[r2SCAN] Ca2Zn3In5 (space group Ibam): average Bader volume of Ca = 16.0 Å^3, average Bader volume of Zn = 21.2 Å^3, average Bader volume of In = 27.8 Å^3
[r2SCAN+U] V9O22 (space group P2_1): average Bader volume of V = 6.9 Å^3, average Bader volume of O = 13.9 Å^3
[r2SCAN] GaAu (space group Cmcm): average Bader volume of Au = 22.9 Å^3, average Bader volume of Ga = 14.3 Å^3
[r2SCAN] SnBa2Ge (space group Amm2): average Bader volume of Ba = 32.2 Å^3, average Bader volume of Sn = 42.6 Å^3, average Bader volume of Ge = 39.2 Å^3